crystal	space group	case	method	remark	result
CuZrBr6	C2	neutral Br vacancy (next to 1 Cu), 32-atom cell	DFT (LDA)	doubtful: the moment doesn't fit the electron count, so bands are partly filled on this k-mesh	net spin magnetic moment per cell 2.88 μ_B; largest on-site spin moment 0.351 μ_B
Cd3ZnS3Se	Amm2	Mn at the Zn position, 1 in 4	r2SCAN+rVV10	-	net spin magnetic moment per cell 5 μ_B; largest on-site spin moment 4.424 μ_B
Li2HfCl6	-	S at the Cl position in a sheet, 1 in 24	DFT (r2SCAN)	-	net spin magnetic moment per cell 1 μ_B; largest on-site spin moment 0.656 μ_B
Ga6AlAs4Sb3	Cm	neutral Sb vacancy (site 3 of 3), 42-atom cell	B3LYP	doubtful	net spin magnetic moment per cell 0.500 μ_B; largest on-site spin moment 0.068 μ_B
L12 PtNi3	Pm-3m	Sc substituting for Ni, 1 in 24	DFT (r2SCAN)	doubtful	net spin magnetic moment per cell 20.51 μ_B
In6GaP4As3	Cm	neutral As vacancy (next to 1 Ga and 3 In), 42-atom cell	DFT (r2SCAN)	doubtful: the moment doesn't fit the electron count, so bands are partly filled on this k-mesh	net spin magnetic moment per cell 0.875 μ_B; largest on-site spin moment 0.094 μ_B
beta-Ge3N4	P63/m	Ta substituting for Ge, 1 in 12	r2SCAN+D3(BJ)	-	net spin magnetic moment per cell 0.944 μ_B; largest on-site spin moment 0.327 μ_B
rock-salt PbSe	-	Ta at the Pb position, 1 in 16	HISS	doubtful: the k-mesh, or the interpolation on it, may be too coarse	net spin magnetic moment per cell 3 μ_B; largest on-site spin moment 1.719 μ_B